Computed values

Within r2SCAN meta-GGA, ZrTaNi6 (P-6m2) is found to have a reflectance (λ = 450 nm) of 63 %, a reflectance (λ = 550 nm) of 60 %, a reflectance (λ = 633 nm) of 57 % and a reflectance (λ = 650 nm) of 57 %.
Within r2SCAN meta-GGA, Y3Pt2Zn4 (C2/m) is found to have a reflectance (λ = 450 nm) of 43 %, a reflectance (λ = 550 nm) of 62 %, a reflectance (λ = 633 nm) of 67 % and a reflectance (λ = 650 nm) of 67 %.